Computed values

With r2SCAN+rVV10, we obtain for ZnGaSnSb₃ (Imm2) an elastic stiffness C11 of 95.3 GPa, an elastic stiffness C12 of 21.3 GPa, an elastic stiffness C13 of 38.0 GPa, an elastic stiffness C22 of 92.8 GPa, an elastic stiffness C23 of 39.4 GPa and an elastic stiffness C33 of 76.3 GPa. With r2SCAN, we obtain for ReCl₃ (R3̄m) (remark: it relaxed far from the starting structure) a ΔEf of -0.9 eV atom⁻¹. When it is measured, the formation enthalpy is -264 kJ/mol, or -0.684 eV/atom (298 K). Calculations on half-Heusler NdPdBi (temp. 300 K) with r2SCAN+rVV10 yield a median MFP of heat-carrying phonons of 29 nm, a median group velocity of heat-carrying phonons of 1.9 km/s and a τ_median of heat-conducting phonons of 13 ps. With a dielectric-dependent hybrid+SOC, we obtain for the LaGaO₃/LaScO₃ heterojunction, coherently strained to (001)-oriented BaTiO₃ a ΔEv (LaGaO₃ relative to LaScO₃) of 0.003 eV, a calculated energy gap of LaGaO₃ of 5.449 eV and a calculated energy gap of LaScO₃ of 6.198 eV. With HSE06+D3, we obtain for BCl₃ (P6₃/m) (under 1 GPa) a calculated direct band gap of 6.400 eV. Calculations on Cs₂YScTe₄ (P3̄m1) with PBEsol yield a softest optical mode frequency at q = 0 (negative if unstable) of 30.63 cm^-1, a relative permittivity εr (electronic contribution, averaged over directions) of 7.685 and a long-wavelength index of refraction (isotropic average) of 2.772. With r2SCAN, we obtain for alpha-LiUO2(AsO4) (P-1) a hole effective mass at 12° from the a axis of 14 m₀, an effective mass of holes in a direction inclined at 6° to [11̄0] of 27 m₀ and a hole eff. mass (6° from ab-plane normal) of 45 m₀. Calculations on an indium substitutional on cadmium in Cu₂CdSiSeS₃ (Cm) (growth conditions giving the lowest defect formation energy) with r2SCAN with HSE06 band edges yield a formation energy for EF in the middle of the band gap of 0.50 eV.